Calculated properties

MACE-MPA-0 (machine-learned potential) gives Y<sub>2</sub>ScGa<sub>3</sub>O<sub>9</sub> (yttrium scandium gallium oxide) [P6<sub>3</sub>] a conventional cell volume of 366.6 Å³, a number of atoms in the cell of 30 and a volume per atom of 12.22 Å³.
r²SCAN+rVV10 predicts that SrRu<sub>2</sub>P<sub>2</sub> (strontium ruthenium phosphide) [I4/mmm] has a conventional cell volume of 181.5 Å³ and a number of atoms in the cell of 10.
r²SCAN+rVV10 predicts that Sn2TeSe [Ama2] has a conventional cell volume of 483.7 Å³ and a number of atoms in the cell of 16.
DFT-PBEsol predicts that C16 copper dialuminide has a conventional cell volume of 173.4 Å³ and a number of formula units Z of 4.
r²SCAN+rVV10 gives bismuth triborate (BiB<sub>3</sub>O<sub>6</sub>) [C2] a conventional cell volume of 216.2 Å³ and a number of atoms in the cell of 20.
DFT-PBEsol gives rocksalt lithium chloride [Fm-3m] a conventional cell volume (Z = 4) of 129.8 Å³.
DFT (LDA) predicts that ZnCdAl2Cl8 [P1] has a conventional cell volume of 266.4 Å³ and a number of atoms in the cell of 12.
DFT-PBEsol gives Tl<sub>2</sub>SnS<sub>2</sub> (thallium tin sulfide) [Fddd] a conventional cell volume of 2226 Å³, a number of formula units Z of 16 and a volume per atom of 27.82 Å³.
rVV10 gives NbW2S3Te2Se [Cm] a conventional cell volume (18 atoms) of 401.9 Å³.
DFT-r2SCAN gives La2O2S [Amm2] a conventional cell volume (10 atoms) of 211.6 Å³ and a volume per atom of 21.16 Å³.
LAK predicts that Mn<sub>3</sub>Pt intermetallic [Pm-3n] has a conventional cell volume (Z = 2) of 128.4 Å³.
DFT-PBEsol predicts that Pt<sub>2</sub>ZnGa<sub>2</sub>Si (platinum zinc gallium silicide) [P-4m2] has a conventional cell volume of 100.1 Å³ and a number of atoms in the cell of 6.
DFT-PBE gives Ti<sub>2</sub>NbZnC (titanium niobium zinc carbide) [P4/mmm] a conventional cell volume (Z = 1) of 74.20 Å³ and a volume per atom of 14.84 Å³.
DFT-PBE gives CsCl-type MgPd [Pm-3m] a conventional cell volume (Z = 1) of 32.30 Å³.
DFT-r2SCAN gives Sc<sub>2</sub>Ru<sub>5</sub>SiB<sub>2</sub> [P4/mbm] a conventional cell volume of 255.2 Å³ and a number of formula units Z of 2.
DFT-PBE predicts that LaPt [Fm-3m] has a conventional cell volume (8 atoms) of 218.7 Å³.
DFT (LDA) predicts that MgCdSSe [P3m1] has a conventional cell volume of 100.2 Å³ and a number of formula units Z of 1.
DFT-r2SCAN gives ZrPdCu [I4mm] a conventional cell volume of 97.80 Å³ and a number of formula units Z of 2.
r²SCAN+U+rVV10 predicts that Cs<sub>3</sub>CoO<sub>3</sub> (cesium cobalt oxide) [Cmcm] has a conventional cell volume of 685.7 Å³ and a number of formula units Z of 4.
mBEEF predicts that aluminum monotelluride (AlTe) [P6<sub>3</sub>/mmc] has a conventional cell volume of 194.3 Å³ and a number of atoms in the cell of 8.
DFT-r2SCAN gives Ru2GaP [P21] a conventional cell volume of 109.8 Å³, a number of atoms in the cell of 8 and a volume per atom of 13.73 Å³.
r²SCAN+rVV10 predicts that C5H4N2O2 [Pnma] has a conventional cell volume (Z = 4) of 498.7 Å³.
DFT-HSE06 predicts that Li<sub>2</sub>GeSe<sub>3</sub> [Imm2] has a conventional cell volume of 283.1 Å³ and a number of atoms in the cell of 12.
B3PW91 gives InAl3AsSb3 [R3m] a conventional cell volume (hexagonal axes) of 702.4 Å³ and a number of atoms in the cell of 24.